Calculated properties

Calculations on VCu₂AgO₄ [#15] with PBE+U yield a net magnetic moment of 0.00 μB per formula unit. Calculations on Zr₃SBr₇ [#156] with r2SCAN+rVV10 yield a magnetic moment of 0.00 μB per formula unit. Calculations on orthorhombic heptachromium tricarbide with DFT-PBE yield a magnetic moment of 0.00 μB/formula unit. With mBEEF, we obtain for copper(II) hexafluorozirconate [#12] (remark: other calculations of this phase find no net moment) a magnetic moment per formula unit of 1.00 μB. With DFT-r2SCAN, we obtain for Al₃Ba₃N₅ [#2] a net magnetic moment of 0.00 μB per formula unit. With DFT-r2SCAN, we obtain for ZrSi2-type hafnium digermanide a total spin moment of 0.00 μB/formula unit. With DFT-r2SCAN, we obtain for Hf4Ti3In2PbB6N2 [R-3m] a net magnetic moment of 0.00 μB/formula unit. With DFT-r2SCAN, we obtain for PbMgC₂O₆ [#148] a magnetic moment per formula unit of 0.00 μB.